DFT results

KNaSn2O3 [P1] | DFT-PBEsol | net moment 0.00 μB/formula unit
TbCuZn [Imm2] | DFT (r2SCAN) (remark: 4f moments left out) | net moment 0.00 μB/formula unit